Computed values

Task: estimate the DFT (LDA) result for KNa5O2S (Cm, no. 8).
Answer: unit-cell volume (Z = 2) 364.4 Å³

Q: What does r²SCAN+D4 give for Sb2S (P-3m1)?
A: The unit cell volume is 248.8 Å³, the number of formula units Z is 3 and the volume per atom is 27.65 Å³.

Q: What does r²SCAN+rVV10 give for Cs5CuO2Se (P4/mmm, no. 123)?
A: The cell volume V is 316.6 Å³ and the number of formula units Z is 1.

Q: What does HSE06+D3 give for HfSi2N4 (R-3m)?
A: The volume of the conventional unit cell (hexagonal axes, Z = 3) is 220.5 Å³ and the volume per atom is 10.50 Å³.

Q: What does DFT (LDA) give for RbSrLaMoO6 (F-43m, no. 216)?
A: The cell volume is 600.3 Å³ and the number of formula units Z is 4.

Task: estimate the DFT-PBEsol result for MnCrP8 (C2, no. 5).
Answer: volume of the unit cell 292.5 Å³ and number of formula units Z 2

Task: estimate the DFT-r2SCAN result for Sc4Hf3O12 (P-1, no. 2).
Answer: cell volume V 220.8 Å³ and number of atoms in the cell 19

Task: estimate the DFT-PBEsol result for Ti4CoPd (Cmmm, no. 65).
Answer: volume of the unit cell 176.2 Å³ and number of atoms in the cell 12

Q: What does Stillinger-Weber (force field) give for Cd5S4Te (P3m1, no. 156)?
A: The conventional cell volume is 529.2 Å³ and the number of formula units Z is 2.

Q: What does DFT-PBEsol give for Al5InN6 (P31m, no. 157)?
A: The unit-cell volume is 134.1 Å³, the number of atoms in the cell is 12 and the volume per atom is 11.18 Å³.

Q: What does r²SCAN+rVV10 give for CoP2 (P21/c)?
A: The volume of the unit cell (Z = 4) is 154.2 Å³.

Q: What does DFT-r2SCAN give for SrPb4Se5 (Immm, no. 71)?
A: The unit cell volume is 596.2 Å³ and the number of atoms in the cell is 20.

Task: estimate the DFT-PBE result for CuPt-ordered In0.5Ga0.5As.
Answer: cell volume (hexagonal axes) 319.9 Å³ and number of atoms in the cell 12

Q: What does DFT-r2SCAN give for SrAuO2 (C2/m, no. 12)?
A: The unit cell volume is 253.0 Å³ and the number of atoms in the cell is 16.

Task: estimate the DFT-r2SCAN result for β-Sn (I41/amd).
Answer: conventional cell volume (4 atoms) 110.3 Å³

Q: What does r²SCAN+rVV10 give for Ca2Sn3O8 (R-3m)?
A: The unit cell volume (hexagonal axes, Z = 3) is 537.8 Å³.

Q: What does MACE-MPA-0 (machine-learned potential) give for BiSbTe3 (Pnma, no. 62) (remark: doubtful: it relaxed to a cell whose proportions differ from the given one's by over 8%)?
A: The unit-cell volume (Z = 4) is 750.7 Å³ and the volume per atom is 37.54 Å³.

Task: estimate the r²SCAN+rVV10 result for Mg2WSe5 (P1).
Answer: conventional cell volume 1822 Å³, number of atoms in the cell 80 and volume per atom 22.77 Å³

Q: What does DFT-r2SCAN give for Ca3MgSe4 (Imm2)?
A: The unit cell volume is 480.3 Å³ and the number of atoms in the cell is 16.

Q: What does r²SCAN+rVV10 give for Mo3Be (Pm-3n)?
A: The unit cell volume is 111.4 Å³, the number of formula units Z is 2 and the volume per atom is 13.93 Å³.

Q: What does DFT (LDA) give for SnPbO2 (Cm) (remark: doubtful)?
A: The conventional cell volume (16 atoms) is 275.6 Å³.

Q: What does PET-OMAD-S (machine-learned potential) give for Ag3CuBr4 (R-3m, no. 166)?
A: The conventional cell volume (hexagonal axes) is 519.6 Å³, the number of formula units Z is 3 and the volume per atom is 21.65 Å³.

Q: What does PET-OMat-S (machine-learned potential) give for Sc5Sb4Se (I4/m, no. 87)?
A: The unit cell volume (20 atoms) is 491.5 Å³ and the volume per atom is 24.58 Å³.

Q: What does r²SCAN+D3(BJ)-ATM give for LaYBiSe (Cm, no. 8)?
A: The volume of the unit cell (8 atoms) is 237.1 Å³.

Task: estimate the DFT-HSE06 result for Bi2ZrO4F2 (I4/mmm, no. 139).
Answer: cell volume (Z = 2) 237.8 Å³

Q: What does DFT-r2SCAN give for ZrTiCu (Cm, no. 8)?
A: The volume of the conventional unit cell is 103.4 Å³, the number of atoms in the cell is 6 and the volume per atom is 17.24 Å³.

Task: estimate the r²SCAN+rVV10 result for Ba(OH)Cl·2H2O (P4/nmm).
Answer: cell volume V 227.2 Å³, number of atoms in the cell 20 and volume per atom 11.36 Å³

Q: What does DFT-r2SCAN give for Ca2Pd4GeP3 (P-4m2)?
A: The conventional cell volume (Z = 1) is 175.0 Å³ and the volume per atom is 17.50 Å³.

Task: estimate the r²SCAN+rVV10 result for Rb2ZrTe3 (P21/c).
Answer: cell volume V 911.0 Å³ and number of atoms in the cell 24

Task: estimate the DFT-HSE06 result for MgZnSSe (Cm).
Answer: cell volume V 550.2 Å³, number of formula units Z 6 and volume per atom 22.92 Å³

Q: What does r²SCAN+rVV10 give for Ca7Se6Cl2 (P4/mmm, no. 123)?
A: The conventional cell volume is 397.7 Å³ and the number of formula units Z is 1.

Q: What does PET-MAD-S 1.6 (machine-learned potential) give for FrRbAg2Te2 (P-3m1)?
A: The volume of the conventional unit cell is 222.2 Å³ and the number of atoms in the cell is 6.